DFT results

Y₃NiIn₃Si₂ (space group P6̄2m, no. 189); r2SCAN; cell volume V (9 atoms) 189.5 Å³
Cu2OF2 (space group C2/c); r2SCAN; cell volume V (Z = 4) 221.8 Å³; volume per atom 11.09 Å³
rhombohedral tetraaluminium tricarbide; PBE; cell volume V (hexagonal axes) 244.7 Å³; number of atoms in the cell 21
Eu₃Dy₂Si₃ (space group P4/mmm, no. 123); r2SCAN; cell volume V 234.4 Å³; number of formula units Z 1